With MACE-MPA-0 (machine-learned potential), we obtain for Ba1 La2 O6 Sn1 (space group R3, #146) a volume of 17 Å^3/atom. With r2SCAN, we obtain for Ca1 Cu4 La1 (space group Immm, #71) an incompressibility of 65 GPa. With r2SCAN, we obtain for As1 P1 Rh1 (space group P2_1, #4) a hole eff. mass (9° from bc-plane normal) of 0.27 m0, a hole effective mass along b of 0.56 m0 and an effective hole mass along a direction tilted 9° from the c axis of 0.60 m0. Calculations on AgLi4NBr2 (space group R-3m) (on the lattice of NaLi4NBr2) with r2SCAN yield a mean NN distance of 2.288 Å and a mean bond length between the Ag site and its 6 nearest neighbours of 2.884 Å. With r2SCAN, we obtain for Au1 La3 S7 Sn1 (space group P6_3, #173) (remark: signs depend on the cell's orientation) a piezo coefficient d14 of 2.2 pC/N, a piezo coefficient d15 of 4.6 pC/N, a piezo coefficient d31 of 9.8 pC/N and a piezo coefficient d33 of -22.7 pC/N. With HSE06 + SOC, we obtain for a ZnxCd1−xS (x = 0.375)/ZnSe heterostructure, strained to GaAs (001) a conduction band offset (ZnSe relative to Zn0.375Cd0.625S) of 0.509 eV, a valence band offset (Zn0.375Cd0.625S relative to ZnSe) of -0.621 eV, a calculated Eg(Zn0.375Cd0.625S) of 2.430 eV and a calculated Eg(ZnSe) of 2.318 eV. With LDA, we obtain for Co1 Ga1 Ni2 (space group F-43m, #216) (remark: doubtful: it includes the strain energy of another functional's geometry) a ΔEf of -0.1 eV/atom. Calculations on Ga1 Ru1 Sc1 Zr1 (space group P4mm, #99) with r2SCAN yield a rigidity modulus of 63.4 GPa, an E-modulus of 163 GPa, a lateral contraction ratio ν of 0.29, a theoretical density of 7.16 g/cm^3, a bulk modulus of 127 GPa and a universal anisotropy factor AU of 0.64.